First-principles data

| crystal | space group | functional | visible light transmittance of a 10 nm film [%] | width of the hyperbolic frequency range [eV] | mean ε2 over 800–2500 nm (interband only, no Drude term) |
|---|---|---|---|---|---|
| Sc2HfGaC | P4/mmm, No. 123 | r2SCAN | 19 | 0.01 | 3.2 |
| K4Y3ThS8 | R-3m | r2SCAN+rVV10 | 95 | 0.00 | 0.36 |
| barium iridate | P63mc, No. 186 | r2SCAN | 95 | 1.15 | 0.14 |
| Sr2MgAg2 | C2/c, No. 15 | r2SCAN | 46 | 0.00 | 40 |
| CaY4Se5 | I4/m, No. 87 | r2SCAN | 84 | 0.00 | 8.7 |
| Sr2Zn3Ga | Fmmm, No. 69 | r2SCAN | 55 | 0.00 | 34 |
| Y2HfN3 | Immm, No. 71 | r2SCAN | 94 | 0.00 | 3.4 |